{"formula": "Ca₄VF₁₀", "sg": "C2/m, monoclinic", "case": "at 300 K", "xc": "r²SCAN+U", "lattice thermal conductivity κL in the a direction [W/m-K]": 3.6, "LTC along the b-axis [W/m-K]": 3.9, "κ_lat (c axis) [W/m-K]": 4.5}
{"formula": "rock-salt TaC", "sg": "Fm-3m", "xc": "r2SCAN", "electronic DOS at the Fermi energy [per eV per atom]": 0.30}
{"formula": "Ti₆Se₅O", "sg": "P6̄2m, hexagonal", "xc": "MACE-MPA-0 (machine-learned potential)", "cell volume per atom [Å^3/atom]": 16.2}
{"formula": "SrPdRuGe₂", "sg": "I4̄m2, tetragonal", "xc": "GAM", "electronic DOS in a window of about ±0.2 eV centered on the Fermi energy [states/eV per atom]": 0.446}
{"formula": "Sc₅TiCu₄", "sg": "P4/mmm, tetragonal", "xc": "r2SCAN", "bulk modulus B0 [GPa]": 87}
{"formula": "trirutile Li₂GeF₆", "case": "Geᵢ", "xc": "r²SCAN with HSE06 band edges", "remark": "further charges may be stable", "trap level Et − Ev (4+/2+) [eV]": 2.67, "trap depth Ec − Et (4+/2+) [eV]": 6.14, "trap level Et − Ev (2+/0) [eV]": 5.72, "trap depth Ec − Et (2+/0) [eV]": 3.09}
{"formula": "TiSe", "sg": "P6̄m2, hexagonal", "case": "(112̄0)-oriented surface, 10.1 Å film", "xc": "r²SCAN+SOC", "work function φ [eV]": 3.79}
{"formula": "YTlSSe", "sg": "P6₃mc, hexagonal", "case": "(112̄0)-oriented surface, 4.0 Å film", "xc": "r2SCAN", "surface ionisation energy [eV]": 5.63}